{"compound": "parascandolaite (potassium magnesium trifluoride)", "method": "DFT-PBE", "remark": "the highest polar mode's", "transverse optical phonon frequency at the Γ point [1/cm]": 420}
{"compound": "pyrochlore neodymium zirconate", "method": "RPBE", "remark": "the highest polar mode's", "transverse optical phonon frequency at the Γ point [1/cm]": 461}